Calculated properties

r2SCAN+rVV10 gives the Al1 Ca3 Sb3 (100) surface (space group Pnma, #62) (Sb termination above Ca) an outward displacement of the outermost Sb atoms relative to the slab centre of -0.01 Å.
r2SCAN predicts that the anti-Ruddlesden-Popper Na4OI2 (210) surface (Na4OI2 termination above Na4OI2) has an outward displacement of the outermost O atoms relative to the slab centre of -0.23 Å and an outward displacement of the outermost I atoms relative to the slab centre of 0.04 Å.
r2SCAN gives the Al1 Fe3 Sc2 (10-11) surface (space group P63/mmc, #194) (a half-occupied layer of Al termination above ScFe) an outward displacement of the outermost Al atoms relative to the slab centre of -0.14 Å.
r2SCAN gives the half-Heusler ScAuSn (110) surface (ScAuSn termination above ScAuSn) an outward displacement of the outermost Sc atoms relative to the slab centre of -0.10 Å, an outward displacement of the outermost Au atoms relative to the slab centre of -0.10 Å and an outward displacement of the outermost Sn atoms relative to the slab centre of 0.24 Å.
r2SCAN gives the Ca1 Ni1 Pt1 (110) surface (space group Imma, #74) (a half-occupied layer of Ca termination above NiPt) an outward displacement of the outermost Ca atoms relative to the slab centre of -0.04 Å.
r2SCAN+rVV10 predicts that the (001) surface of C14H13AgBF4N5 (space group P-1) (ending in H (out of CH) over H (out of AgH), Ag (out of AgH), C (out of CH) and C) has an outward displacement of the outermost H atoms relative to the slab centre of 0.17 Å.
r2SCAN gives the O7 P1 V1 Zn2 (010) surface (space group Cm, #8) (Zn termination above O) an outward displacement of the outermost Zn atoms relative to the slab centre of -0.35 Å.
r2SCAN gives the La2 Mg1 S5 Zn1 (010) surface (space group Cmc21, #36) (S termination above S) an outward displacement of the outermost S atoms relative to the slab centre of -0.10 Å.
r2SCAN predicts that the Co1 Dy1 Sn1 (001) surface (space group Pnma, #62) (Dy termination above Sn) has an outward displacement of the outermost Dy atoms relative to the slab centre of -0.31 Å.
r2SCAN gives the Au2 F8 Pd1 (010) surface (space group P21/c, #14) (F termination above Au) an outward displacement of the outermost F atoms relative to the slab centre of 0.35 Å.
r2SCAN gives the orthorhombic Sr2Si (101) surface (SrSi termination above Sr) an outward displacement of the outermost Sr atoms relative to the slab centre of 0.23 Å and an outward displacement of the outermost Si atoms relative to the slab centre of -0.31 Å.
r2SCAN predicts that the La2 O9 Si3 (10-10) surface (space group P63/m, #176) (2 O termination above 2 O and 2 La) has an outward displacement of the outermost O atoms relative to the slab centre of 0.04 Å.
r2SCAN gives the (110) surface of Y3GaS6 (space group Cmc21) (ending in S over Y, S and S) an outward displacement of the outermost S atoms relative to the slab centre of 0.04 Å.
r2SCAN gives the rhombohedral Ni3C (01-12) surface (a half-occupied layer of Ni termination above Ni and C) an outward displacement of the outermost Ni atoms relative to the slab centre of -0.16 Å.
r2SCAN predicts that the (110) surface of TiGeSi (space group Cmcm) (ending in Ti over Si) has an outward displacement of the outermost Ti atoms relative to the slab centre of -0.26 Å.
r2SCAN predicts that the C1 N6 Si4 Y2 (001) surface (space group P21/c, #14) (a half-occupied layer of N termination above N) has an outward displacement of the outermost N atoms relative to the slab centre of -0.09 Å.
r2SCAN gives the (10-11) surface of WRh3 (space group P63/mmc) (ending in 2 Rh over WRh) an outward displacement of the outermost Rh atoms relative to the slab centre of -0.11 Å.
r2SCAN predicts that the (10-10) surface of Mg3Pt (space group P63/mmc) (ending in half a plane of Mg over Mg2Pt) has an outward displacement of the outermost Mg atoms relative to the slab centre of -0.09 Å.
r2SCAN gives the In5 Ir1 Yb1 (112) surface (space group P4/mmm, #123) (2 In termination above YbIrIn) an outward displacement of the outermost In atoms relative to the slab centre of 0.21 Å.
r2SCAN+rVV10 gives the As2 S2 Se1 (101) surface (space group P21/c, #14) (AsSeS termination above As2S2) an outward displacement of the outermost Se atoms relative to the slab centre of -0.25 Å, an outward displacement of the outermost As atoms relative to the slab centre of 0.31 Å and an outward displacement of the outermost S atoms relative to the slab centre of 1.12 Å.